First-principles data

* ZrGe2O6 in C2/c, No. 15, F substitutional on O, site 8f at 0.13 0.49 0.95: r2SCAN with HSE06 band edges (remark: further charges may be stable) transition level ε(+/-) measured from the VBM 3.99 eV, transition level ε(+/-) measured down from the CBM 2.06 eV